First-principles data

When CsZnAs (space group P-6m2) is calculated with r2SCAN+rVV10, the volume of the conventional unit cell (Z = 1) is 89.91 Å³.